Compound, Space group, Functional, Magnetization M [μB per atom]
WIr, Pnma, DFT-r2SCAN, 0.00